First-principles data

We ran DFT (r2SCAN) on orthorhombic Mg3Ga2 (Immm) and found that its electronic density of states at the Fermi level N(EF) is 0.29 per eV per atom. We ran r2SCAN shifted to the HSE06 gap on tetragonal Hf2Pd2AlSb (I-42d) and found that its zero-frequency electronic refractive index is 4.23, its ε_inf is 17.9, its n(589 nm) is 4.85, its Δn(λ → ∞) is 0.036, its optical anisotropy Δn (589 nm) is 0.238 and its direct absorption onset at α = 1 μm⁻¹ is 1.00 eV. We ran r2SCAN+rVV10 on monoclinic C4H12Cl4Se2Te (P2_1/c) and found that its energy above the ground-state hull is 27 meV atom⁻¹, its cohesive energy is 3.45 eV/atom, its calculated density is 2.51 g/cm³ and its E_form (SOC) is -0.313 eV/atom. When hexagonal SrPdSb (P-6m2) (+2% uniaxial strain parallel to [1-100]) is calculated with hybrid DFT (HSE06) (remark: without LO-TO splitting), the highest phonon wavenumber at q = 0 (without LO–TO splitting) is 195 1/cm. When orthorhombic Co2AlB2 (Cmmm) is calculated with DFT (r2SCAN), the bulk modulus K is 229 GPa. We ran TM on a slab cut parallel to the (100) plane of CrRh8 (t_film ≈ 8 Å, surface ∥ parent {110}_cubic, outermost Rh → Au) and found that its total magnetic moment per atom is 0.1 μ_B/atom. We ran DFT-PBEsol on orthorhombic GeC3 (Imm2) and found that its V/N is 9 Å^3/atom. We ran DFT (r2SCAN) on cubic BiMg2O4 (Fd-3m) and found that its average QTAIM atomic volume of Bi is 18.4 Å³, its average QTAIM atomic volume of Mg is 4.6 Å³ and its average QTAIM atomic volume of O is 14.7 Å³. When orthorhombic Pb2NiPaS5 (Cmc2_1) is calculated with DFT (r2SCAN), the density-of-states mass of conduction electrons is 5.4 m_0, the 300 K effective density of conduction-band states NC is 3.2e+20 cm^-3, the ΔE to next CB (same spin) is 0.01 eV, the mh is 6.4 m_0, the mdh* is 6.6 m_0 and the valence band effective density of states Nv at room temperature is 4.2e+20 cm^-3. When tetragonal Pm4SmN5 (I4) is calculated with DFT (r2SCAN), the electron mass m* in the basal (ab) plane is 0.091 m_0 and the electron effective mass along c is 1.3 m_0. We ran r2SCAN+rVV10 on C8H18BrLiN2O4 (Fdd2) and found that its vibrational Helmholtz energy A_vib at 50 K is 225 meV atom⁻¹, its vibrational Helmholtz energy A_vib at 100 K is 223 meV atom⁻¹, its vibrational Helmholtz energy A_vib at 200 K is 217 meV atom⁻¹, its vibrational Helmholtz energy A_vib at 298 K is 207 meV atom⁻¹, its vibrational Helmholtz energy A_vib at 600 K is 159 meV atom⁻¹ and its vibrational Helmholtz energy A_vib at 1000 K is 60 meV atom⁻¹. We ran r2SCAN+U on orthorhombic Ni(O2)F (C222_1) and found that its μ_Ni is 1.52 μ_B, its μ_O is -0.22 μ_B and its μ_F is 0.05 μ_B. We ran DFT-PBEsol on tetragonal La5Ag4Sn (P4/mmm) (shear strain of +2.25% between the [110] and [001] directions) and found that its N(E) within ~0.2 eV of EF is 1.045 states/eV per atom, its strain energy Es is 0.972 meV atom⁻¹ and its shear component of the stress tensor is 0.526 GPa. We ran r2SCAN+rVV10 on the (104) surface of Mg4ZnIn3 (P4/mmm) and found that its E_vac − EF is 3.9 eV. When SnHfTa2S8 (P2/m) is calculated with DFT (LDA), the N(E) within ~0.4 eV of EF is 0.404 states/eV per atom. We ran DFT (r2SCAN) on tetragonal MgMn2Rh3 (P4/mmm) and found that its V/N is 14 Å^3/atom.